Computed values

Crystal  Space group  Case  Method  AMSET thermopower at 900 K for 10¹⁹ cm⁻³ hole doping [uV/K]  AMSET-calculated p-type power factor maximized over carrier concentration at 900 K [μW/(cm K²)]  Doping-optimised p-type AMSET power factor along the most favourable axis at 900 K [μW/(cm K²)]  Thermoelectric power factor (PF) anisotropy ratio, best/worst axis, with hole doping optimized for the best axis (AMSET, T = 900 K)  Peak p-type ZT at 900 K with an assumed lattice thermal conductivity
trigonal BiRh3S6  P-31c, trigonal  temperature: 900, bands: hse06, carriers: holes, doping: 19  AMSET without the carriers' screening of phonons (r²SCAN's bands fitted to HSE06's, with spin-orbit coupling)  382  17.9  19.2  1.3  1.12